Simulation summary

DFT (r2SCAN) gives the Ge2Y(111) surface [#63] (a half layer of Ge termination above Ge) a tensile surface stress averaged over directions of 1.1 N/m.
DFT (r2SCAN) gives the (010) surface of ZrSi2 [Cmcm] (ending in Si over Zr) a tensile surface stress averaged over directions of 0.2 N/m.
DFT (r2SCAN) gives the (112) surface of DyCoIn5 [P4/mmm] (ending in 2 In over DyCoIn) a tensile surface stress averaged over directions of 2.1 N/m.
DFT (r2SCAN) gives the (110) surface of antiperovskite Fe3SnC [Pm-3m] (ending in half a plane of Fe over FeSnC) a tensile surface stress averaged over directions of 0.7 N/m.
DFT (r2SCAN) predicts that the Al2LaZn2(112) surface [#139] (Zn termination above LaAl2) has a tensile surface stress averaged over directions of 0.9 N/m.
DFT (r2SCAN) gives the (001) surface of Sr2RhO3 [Immm] (ending in O over Sr) a tensile surface stress averaged over directions of 2.0 N/m.
DFT (r2SCAN) gives the CaCu2Ge2(101) surface [#139] (a half layer of Ca termination above Cu) a tensile surface stress averaged over directions of 0.6 N/m.
DFT (r2SCAN) predicts that the NbPdSi(001) surface [#62] (Pd termination above Si) has a tensile surface stress averaged over directions of 2.6 N/m.
DFT (r2SCAN) gives the (110) surface of Zr6ZnSn [Pm-3] (ending in half a plane of ZnSn over 2 Zr) a tensile surface stress averaged over directions of 1.7 N/m.
DFT (r2SCAN) gives the (001) surface of BiCu3Se4 [I-42m] (ending in half a plane of Cu over 2 Se) a tensile surface stress averaged over directions of 0.1 N/m.
r²SCAN+rVV10 gives the (0001) surface of TlCrTe2 [P-3m1] (ending in half a plane of Tl over Te) a tensile surface stress averaged over directions of 0.3 N/m.
DFT (r2SCAN) predicts that the Dion–Jacobson LaNb2O7Rb(010) surface [#74] (a half layer of Rb termination above O) has a tensile surface stress averaged over directions of -0.5 N/m.
DFT (r2SCAN) predicts that the (0001) surface of Zr5Sb3P [P63/mcm] (ending in half a plane of Zr2P over Zr3Sb3) has a tensile surface stress averaged over directions of 1.2 N/m.
DFT (r2SCAN) predicts that the Cr2Ga6Zr3(011) surface [#59] (a half layer of Cr termination above Ga) has a tensile surface stress averaged over directions of 1.8 N/m.
DFT (r2SCAN) predicts that the N2SeU2(10-10) surface [#164] (a half layer of Se termination above UN) has a tensile surface stress averaged over directions of -0.2 N/m.
DFT (r2SCAN) gives the (10-10) surface of Na6CoS4 [P63mc] (ending in Na over 2 Na) a tensile surface stress averaged over directions of -0.2 N/m.
DFT (r2SCAN) gives the (11-20) surface of Yb2Sn [P63/mmc] (ending in Yb2Sn over Yb2Sn) a tensile surface stress averaged over directions of 1.0 N/m.
DFT (r2SCAN) predicts that the (11-20) surface of Zr5CuBi3 [P63/mcm] (ending in Bi over Zr, 2 Bi, 2 Zr and Zr4Cu2) has a tensile surface stress averaged over directions of 1.7 N/m.
DFT (r2SCAN) predicts that the AlB2-type B2Mg(10-11) surface [#191] (B termination above Mg) has a tensile surface stress averaged over directions of 0.7 N/m.
DFT (r2SCAN) gives the Ga2Mg5(021) surface [#72] (Mg termination above Mg and MgGa2) a tensile surface stress averaged over directions of 1.0 N/m.
DFT (r2SCAN) predicts that the MnP-type PtSi(011) surface (Si termination above Pt) has a tensile surface stress averaged over directions of 1.7 N/m.
r²SCAN+U gives the BaMoO8P2(110) surface [#2] (O termination above O) a tensile surface stress averaged over directions of 1.7 N/m.
DFT (r2SCAN) predicts that the (100) surface of Ba6Fe8S15 [I4/m] (ending in half a plane of Ba over 2 S) has a tensile surface stress averaged over directions of -0.2 N/m.
DFT (r2SCAN) predicts that the (102) surface of V6O11 [P-1] (ending in half a plane of O over half a plane of O and 2 O) has a tensile surface stress averaged over directions of -0.4 N/m.
r²SCAN+U gives the (011) surface of SrTi4O8 [P-1] (ending in half a plane of O over half a plane of O and Ti) a tensile surface stress averaged over directions of 1.2 N/m.
DFT (r2SCAN) predicts that the Al3CoLu2(10-10) surface [#194] (Lu2Al termination above 2 Al) has a tensile surface stress averaged over directions of 2.6 N/m.
DFT (r2SCAN) gives the Ag2Sc(110) surface [#139] (Ag2Sc termination above Ag2Sc) a tensile surface stress averaged over directions of 1.1 N/m.
DFT (r2SCAN) gives the InPPt5(101) surface [#123] (a half layer of Pt termination above Pt and Pt) a tensile surface stress averaged over directions of 0.1 N/m.
DFT (r2SCAN) predicts that the AlNd2Ni2(001) surface [#71] (Nd termination above Ni2Al) has a tensile surface stress averaged over directions of 3.1 N/m.
DFT (r2SCAN) gives the (01-11) surface of Pt2Ga3 [P-3m1] (ending in Ga over Pt) a tensile surface stress averaged over directions of 1.3 N/m.
DFT (r2SCAN) gives the CGaHfNb(10-11) surface [#164] (a half layer of C termination above Ga) a tensile surface stress averaged over directions of 0.7 N/m.
r²SCAN+rVV10 gives the Se2TbTl(10-14) surface [#166] (Se termination above TlTb) (remark: 4f levels left out) a tensile surface stress averaged over directions of 0.4 N/m.